Simulation summary

tetragonal Na₂HgSiSe₄ [I4̄2m] / PET-OMat-S (machine-learned potential) / conventional cell volume (Z = 2) 400.5 Å³
trigonal Li₃LaSb₂ [P3̄m1] / PET-MAD-S 1.6+D3(BJ) (machine-learned potential) / conventional cell volume 134.7 Å³ / number of atoms in the cell 6
L12 NiPt₃ [Pm3̄m] / MACE-MPA-0 (machine-learned potential) / conventional cell volume 58.49 Å³ / number of formula units Z 1 / volume per atom 14.62 Å³
Ag6Te2Se6BrCl [R3m] / HSE06 hybrid DFT / conventional cell volume (hexagonal axes) 1392 Å³ / number of formula units Z 3
orthorhombic Li₅FeBr₈ [Cmmm] / r²SCAN+U / conventional cell volume (Z = 2) 651.8 Å³ / volume per atom 23.28 Å³
monoclinic HfTaW₂O₈ [C2/m] / DFT (PBEsol) / conventional cell volume 278.2 Å³ / number of atoms in the cell 24
tetragonal Cd₄Zn₂Al [I4/mmm] / MACE-MPA-0 (machine-learned potential) (remark: doubtful: it relaxed to a cell whose proportions differ from the given one's by over 8%) / conventional cell volume 300.2 Å³ / number of formula units Z 2
gamma-tungsten trioxide / PET-OMAD-S (machine-learned potential) / conventional cell volume 440.5 Å³ / number of atoms in the cell 32